DFT results

## Bi2Ba2S5 in C2/m, monoclinic
PBEsol results
static dielectric constant ε_0: 38

## AgLiS in Pmn2_1, orthorhombic
r2SCAN results
static dielectric constant ε_0: 12

## HfTi7N8O4 in Imm2
PBEsol results
remark: doubtful
static dielectric constant ε_0: 30

## CaAgBiS3 in P21/m
r2SCAN results
static dielectric constant ε_0: 52

## GaInZnTe2S2 in P1, triclinic
r2SCAN results
static dielectric constant ε_0: 11

## ordered ZnSe0.75Te0.25 in I-42m, tetragonal
PBEsol results
remark: doubtful
static dielectric constant ε_0: 11

## AlMg14CuO16 in Pmmm, orthorhombic
r2SCAN results
static dielectric constant ε_0: 22

## Zn2CdS3 in P3m1, trigonal
PBEsol results
static dielectric constant ε_0: 10

## YCa2SbO6 in Pc, monoclinic
r2SCAN results
static dielectric constant ε_0: 21

## PbPdF6 in R-3, rhombohedral, +2% biaxial strain in (0001), no Poisson relaxation
r2SCAN results
static dielectric constant ε_0: 10

## BiIrSe in P213
r2SCAN results
static dielectric constant ε_0: 28

## LaMoO4F in C2/m
r2SCAN results
static dielectric constant ε_0: 8

## W2SeS3 in P-6m2
r²SCAN and r²SCAN+rVV10 results
static dielectric constant ε_0: 11

## ilmenite-type ZnTiO3 in R-3
r2SCAN results
static dielectric constant ε_0: 24
lab value: static permittivity 19 (ilmenite, ceramic, microwave, 10 GHz)

## ordered Mg0.5Cd0.5S in P1, triclinic
r2SCAN results
static dielectric constant ε_0: 9

## LaGeNO2 in Imma, orthorhombic
PBEsol results
remark: doubtful
static dielectric constant ε_0: 42